DFT results

Task: estimate the r2SCAN+rVV10 result for NH3BH3 [Cmc21, no. 36].
Answer: avg. on-site spring constant k of N 933 N/m, avg. on-site spring constant k of H 209 N/m and avg. on-site spring constant k of B 513 N/m

Task: estimate the DFT (r2SCAN) result for K2VO2(PO4) [P21/c, no. 14].
Answer: avg. on-site spring constant k of K 39 N/m, avg. on-site spring constant k of V 726 N/m, avg. on-site spring constant k of P 1012 N/m and avg. on-site spring constant k of O 314 N/m

Task: estimate the DFT (r2SCAN) result for FeZr2S4 [Cm].
Answer: avg. on-site spring constant k of Fe 151 N/m, avg. on-site spring constant k of Zr 165 N/m and avg. on-site spring constant k of S 149 N/m

Q: What does DFT (r2SCAN) give for Bi(SO4)F [C2/m, no. 12]?
A: The avg. on-site spring constant k of Bi is 184 N/m, the avg. on-site spring constant k of S is 1198 N/m, the avg. on-site spring constant k of O is 341 N/m and the avg. on-site spring constant k of F is 94 N/m.

Q: What does DFT (r2SCAN) give for Sr3AlO4F [I4/mcm, no. 140]?
A: The avg. on-site spring constant k of Sr is 127 N/m, the avg. on-site spring constant k of Al is 458 N/m, the avg. on-site spring constant k of O is 179 N/m and the avg. on-site spring constant k of F is 81 N/m.

Task: estimate the DFT (r2SCAN) result for Ba2P2TeO9 [P-1, no. 2].
Answer: avg. on-site spring constant k of Ba 98 N/m, avg. on-site spring constant k of P 990 N/m, avg. on-site spring constant k of Te 375 N/m and avg. on-site spring constant k of O 300 N/m

Task: estimate the DFT (r2SCAN) result for Sc2Se3 [Immm, no. 71].
Answer: avg. on-site spring constant k of Sc 112 N/m and avg. on-site spring constant k of Se 104 N/m

Q: What does DFT (r2SCAN) give for Ca2MgPtO6 [P21/c]?
A: The avg. on-site spring constant k of Ca is 106 N/m, the avg. on-site spring constant k of Mg is 156 N/m, the avg. on-site spring constant k of Pt is 758 N/m and the avg. on-site spring constant k of O is 185 N/m.

Q: What does DFT (r2SCAN) give for YSF [R-3m, no. 166]?
A: The avg. on-site spring constant k of Y is 159 N/m, the avg. on-site spring constant k of S is 112 N/m and the avg. on-site spring constant k of F is 108 N/m.

Task: estimate the DFT (r2SCAN) result for Nb5Ga3 [I4/mcm, no. 140].
Answer: avg. on-site spring constant k of Nb 173 N/m and avg. on-site spring constant k of Ga 168 N/m

Task: estimate the r2SCAN+rVV10 result for Ge(BF4)2 [C2, no. 5].
Answer: avg. on-site spring constant k of Ge 126 N/m, avg. on-site spring constant k of B 578 N/m and avg. on-site spring constant k of F 223 N/m

Q: What does r2SCAN+rVV10 give for RbPSeS2 [Immm]?
A: The avg. on-site spring constant k of Rb is 26 N/m, the avg. on-site spring constant k of P is 354 N/m, the avg. on-site spring constant k of Se is 131 N/m and the avg. on-site spring constant k of S is 146 N/m.

Task: estimate the DFT (r2SCAN) result for Ba2Si [Fm-3m, no. 225].
Answer: avg. on-site spring constant k of Ba 38 N/m and avg. on-site spring constant k of Si 47 N/m

Q: What does DFT (r2SCAN) give for Li2CuW2O8 [P-1, no. 2]?
A: The avg. on-site spring constant k of Li is 55 N/m, the avg. on-site spring constant k of Cu is 202 N/m, the avg. on-site spring constant k of W is 778 N/m and the avg. on-site spring constant k of O is 261 N/m.

Q: What does r2SCAN+rVV10 give for CsLuS2 [R-3m, no. 166]?
A: The avg. on-site spring constant k of Cs is 40 N/m, the avg. on-site spring constant k of Lu is 134 N/m and the avg. on-site spring constant k of S is 101 N/m.

Q: What does r2SCAN+rVV10 give for AgGa2AsSe2 [I-4m2]?
A: The avg. on-site spring constant k of Ag is 53 N/m, the avg. on-site spring constant k of Ga is 151 N/m, the avg. on-site spring constant k of As is 193 N/m and the avg. on-site spring constant k of Se is 128 N/m.

Q: What does DFT (r2SCAN) give for Sr3LaRhO6 [R-3c, no. 167]?
A: The avg. on-site spring constant k of Sr is 110 N/m, the avg. on-site spring constant k of La is 245 N/m, the avg. on-site spring constant k of Rh is 446 N/m and the avg. on-site spring constant k of O is 137 N/m.

Task: estimate the DFT (r2SCAN) result for Rb2SrP2O6 [C2/m, no. 12].
Answer: avg. on-site spring constant k of Rb 39 N/m, avg. on-site spring constant k of Sr 131 N/m, avg. on-site spring constant k of P 906 N/m and avg. on-site spring constant k of O 300 N/m

Task: estimate the r2SCAN+U result for LiCrCl4 [Imma, no. 74].
Answer: avg. on-site spring constant k of Li 30 N/m, avg. on-site spring constant k of Cr 219 N/m and avg. on-site spring constant k of Cl 89 N/m

Q: What does r2SCAN+U give for SrLaMo2O8 [I-4, no. 82]?
A: The avg. on-site spring constant k of Sr is 114 N/m, the avg. on-site spring constant k of La is 174 N/m, the avg. on-site spring constant k of Mo is 757 N/m and the avg. on-site spring constant k of O is 219 N/m.

Task: estimate the r2SCAN+U result for Mg2MoO4 [P4122, no. 91].
Answer: avg. on-site spring constant k of Mg 182 N/m, avg. on-site spring constant k of Mo 443 N/m and avg. on-site spring constant k of O 215 N/m

Q: What does r2SCAN+rVV10 give for RhSiTe3 [R-3, no. 148]?
A: The avg. on-site spring constant k of Rh is 194 N/m, the avg. on-site spring constant k of Si is 205 N/m and the avg. on-site spring constant k of Te is 131 N/m.

Task: estimate the DFT (r2SCAN) result for IrSb2 [P21/c, no. 14].
Answer: avg. on-site spring constant k of Ir 246 N/m and avg. on-site spring constant k of Sb 193 N/m

Task: estimate the DFT (r2SCAN) result for BaGeSi3O9 [P-6c2].
Answer: avg. on-site spring constant k of Ba 81 N/m, avg. on-site spring constant k of Ge 462 N/m, avg. on-site spring constant k of Si 751 N/m and avg. on-site spring constant k of O 349 N/m